DFT results

With r2SCAN, we obtain for AuTi₂Zn (space group #47) an average on-site plus induced spin moment μs per Ti of 0.99 μB. Calculations on Ag₂F₈RhSr (space group #10) with r2SCAN yield an average on-site plus induced spin moment μs per Rh of 1 μB. With r2SCAN+U, we obtain for AsCl₃EuSr₂ (space group #123) an average on-site plus induced spin moment μs per Eu of 6.98 μB. Calculations on Li2AgP2O7 (space group C2/c) with r2SCAN yield an average on-site plus induced spin moment μs per Ag of 1 μB.